First-principles data

GGA-PBEsol predicts that Ga2AlP2Sb in Cm has a mean distance from the Sb site to its 4 nearest neighbours of 2.613 Å.